double perovskite Ca3WO6 by fully quasi-harmonic phonons in HSE06 (with r2SCAN's k-mesh correction) -> mean linear thermal expansion at 300 K in the full quasi-harmonic approximation by HSE06 10.3 10⁻⁶/K